Calculated properties

* LaPtSn2 (space group Cmcm): r2SCAN states at the Fermi level 0.38 per eV per atom
* tetragonal LaNiCuGaSn (space group P4/nmm): r2SCAN states at the Fermi level 0.49 per eV per atom
* rhombohedral Y8CTe3Se3 (space group R-3m): r2SCAN+rVV10 states at the Fermi level 0.51 per eV per atom
* orthorhombic La6Au5Sn (space group Cmmm): r2SCAN states at the Fermi level 0.69 per eV per atom
* AgTa2S4 (space group P3m1): r2SCAN+rVV10 states at the Fermi level 0.35 per eV per atom
* rhombohedral Sr2Cu6Zn3 (space group R-3c): r2SCAN states at the Fermi level 0.43 per eV per atom
* Li3PaHf2Se6 (space group C2/m): r2SCAN states at the Fermi level 0.29 per eV per atom
* orthorhombic La2PbSb (space group Cmcm): r2SCAN+rVV10 states at the Fermi level 0.52 per eV per atom